First-principles data

1. Ce4SiBr6 [Pbam, #55]: r2SCAN+U DOS at EF 0.31 per eV per atom
2. Fe3Ge [Pm-3m, #221], spins up-up-down: PBEsol net spin moment 0.5 μB per atom [measured: Fe3Ge (cubic, Pm-3m): saturation moment per atom 1.65 μB]